Calculated properties

Crystal & Space group & Theory & Result \\
\hline
Cd2Ge2PAs3 & C2 & B3PW91 & conventional cell volume 395.3 Å³; number of formula units Z 2; volume per atom 24.71 Å³ \\
rhombohedral Cu$_2$SnSiO$_6$ & #146 & GGA-PBEsol & unit cell volume (hexagonal axes) 301.6 Å³; number of formula units Z 3; volume per atom 10.05 Å³ \\
trigonal AuAg$_2$SnBi & #156 & MACE-MPA-0 (machine-learned potential) & unit-cell volume 124.9 Å³; number of formula units Z 1 \\
tetragonal ScTa$_2$Al$_4$ & #139 & GGA-PBEsol & cell volume 244.2 Å³; number of atoms in the cell 14 \\
antifluorite diiridium phosphide & - & GGA-PBE & unit-cell volume (Z = 4) 174.2 Å³ \\
TlI & Fm-3m & GGA-PBEsol & cell volume V 326.3 Å³; number of formula units Z 4; volume per atom 40.78 Å³ \\
monoclinic Y$_4$CNSe$_2$ & #10 & r²SCAN & conventional cell volume (Z = 1) 155.8 Å³ \\
Ga6P3Sb2As & C2 & GGA-PBE & unit-cell volume (24 atoms) 579.2 Å³; volume per atom 24.14 Å³ \\
monoclinic TaNb$_2$N$_3$ & #8 & GGA-PBE & unit cell volume 131.2 Å³; number of formula units Z 2; volume per atom 10.94 Å³ \\
cubic Y$_3$Tl & #221 & OFR2 & cell volume V (Z = 1) 111.1 Å³ \\
orthorhombic SmRuGe & #62 & r²SCAN & unit cell volume (Z = 4) 231.1 Å³ \\
hexagonal La$_2$PtZnGe$_2$ & #187 & GGA-PBEsol & unit cell volume (Z = 1) 135.4 Å³ \\
tetragonal zircon bismuth vanadate & #141 & GGA-PBEsol & volume of the unit cell (24 atoms) 341.7 Å³ \\
tetragonal Ba$_4$SrO$_5$ & #87 & r²SCAN & unit cell volume 409.6 Å³; number of atoms in the cell 20 \\
tetragonal LaTiNi$_2$Zn & #119 & OFR2 & volume of the conventional unit cell (10 atoms) 169.7 Å³ \\
Li3ScF2Cl4 & I4/mmm & GGA-PBE & volume of the conventional unit cell (Z = 2) 510.9 Å³ \\
tetragonal CaNi$_2$Si$_2$ & #139 & GGA-PBEsol & unit cell volume (Z = 2) 149.3 Å³ \\
tetragonal NbRhNi$_2$ & #123 & GGA-PBEsol & unit cell volume (Z = 1) 50.94 Å³ \\
Ba3Ce2UN6 & C2/m & r²SCAN & volume of the unit cell (Z = 2) 437.3 Å³ \\
monoclinic Re$_3$SSe$_5$ & #8 & rev-vdW-DF2 & unit cell volume 360.1 Å³; number of formula units Z 2 \\
monoclinic C$_6$H$_{16}$ClIN$_2$Zn & #15 & r²SCAN+D4 & volume of the unit cell 2311 Å³; number of atoms in the cell 216 \\
orthorhombic WPtNi & #44 & GGA-PBEsol & cell volume V (Z = 2) 81.54 Å³ \\
AlB2-type NbB2 & P6/mmm & GGA-PBEsol & conventional cell volume (3 atoms) 27.29 Å³ \\
tetragonal Na$_3$Sr$_2$LuW$_4$Re$_2$O$_{24}$ & #82 & HSE & unit cell volume (Z = 2) 992.9 Å³; volume per atom 13.79 Å³ \\